DFT results

Formula & Symmetry & Functional & Remark & Result \\
\hline
trigonal ScInAlN3 & P3m1, No. 156 & PET-OMat-S (machine-learned potential) & - & volume of the conventional unit cell (Z = 1) 65.97 Å³ \\
tetragonal LaCoNiSi2 & I-4m2, No. 119 & r2SCAN meta-GGA & - & conventional cell volume (10 atoms) 162.9 Å³ \\
triclinic Sc3Ga4TiO12 & P-1, No. 2 & r2SCAN meta-GGA & - & unit cell volume 465.2 Å³; number of formula units Z 2 \\
monoclinic Mg2ZnN2 & C2/m, No. 12 & DFT (PBEsol) & - & unit cell volume 263.8 Å³; number of atoms in the cell 20 \\
orthorhombic Ti3Pt2PdZn2Al & Amm2, No. 38 & SevenNet-l3i5 (machine-learned potential) & - & volume of the unit cell 277.4 Å³; number of formula units Z 2; volume per atom 15.41 Å³ \\
2H-MoSeS & P6_3mc, No. 186 & r²SCAN+D4 & - & unit cell volume (Z = 2) 116.3 Å³; volume per atom 19.38 Å³ \\
Ti2Pt2PbSi & P-4m2 & r2SCAN meta-GGA & - & cell volume (6 atoms) 112.5 Å³ \\
monoclinic TaWO5 & C2/c, No. 15 & r²SCAN+U & - & volume of the unit cell 340.5 Å³; number of formula units Z 4; volume per atom 12.16 Å³ \\
rhombohedral TiTa2SiC4 & R3m, No. 160 & DFT (PBEsol) & - & volume of the unit cell (hexagonal axes, Z = 3) 243.5 Å³ \\
trigonal Ti2MoN3 & P-3m1, No. 164 & DFT (PBEsol) & - & conventional cell volume (Z = 1) 56.68 Å³ \\
orthorhombic YLuRu4Ge2Si2 & Amm2, No. 38 & SevenNet-l3i5 (machine-learned potential) & - & cell volume V (Z = 2) 343.3 Å³; volume per atom 17.16 Å³ \\
hexagonal TiAgSn & P6_3/mmc, No. 194 & MACE-MPA-0 (machine-learned potential) & - & volume of the conventional unit cell 115.2 Å³; number of formula units Z 2; volume per atom 19.19 Å³ \\
monoclinic Al2B2AsP3 & Pm, No. 6 & PET-OMat-S (machine-learned potential) & - & cell volume 132.4 Å³; number of atoms in the cell 8 \\
In5AlAs4Sb2 & P3m1 & SG4 & - & unit cell volume 350.5 Å³; number of formula units Z 1 \\
Nb & Im-3m & DFT (PBE) & - & cell volume 36.71 Å³; number of atoms in the cell 2; volume per atom 18.36 Å³ \\
orthorhombic AgPS & Pnma, No. 62 & PET-OMat-S (machine-learned potential) & - & conventional cell volume (12 atoms) 255.3 Å³ \\
trigonal AuGeBi & P3m1, No. 156 & PET-OMat-S (machine-learned potential) & doubtful: it relaxed to a cell whose proportions differ from the given one's by over 8% & unit-cell volume 73.11 Å³; number of atoms in the cell 3 \\
β-quartz SiO2 & - & MACE-MPA-0 (machine-learned potential) & - & conventional cell volume (Z = 3) 125.9 Å³; volume per atom 13.98 Å³ \\
monoclinic Hf4Zr2C3N3 & Cm, No. 8 & MACE-MPA-0 (machine-learned potential) & - & unit-cell volume (24 atoms) 293.3 Å³; volume per atom 12.22 Å³ \\
orthorhombic LaSc2Si4 & Immm, No. 71 & MACE-MPA-0 (machine-learned potential) & - & unit cell volume (Z = 2) 273.6 Å³ \\
tetragonal LaRu2Si2N & I4/mmm, No. 139 & SevenNet-l3i5 (machine-learned potential) & - & cell volume V 199.3 Å³; number of atoms in the cell 12 \\
monoclinic NaLuAs2O7 & C2, No. 5 & mBEEF & - & unit cell volume (Z = 2) 309.9 Å³ \\
HfNi4Al3 & P4/mmm & DFT (PBEsol) & - & unit-cell volume 102.3 Å³; number of atoms in the cell 8 \\
tetragonal CdZn2WAs4 & I-42m, No. 121 & DFT (PBEsol) & - & cell volume 376.6 Å³; number of atoms in the cell 16; volume per atom 23.54 Å³ \\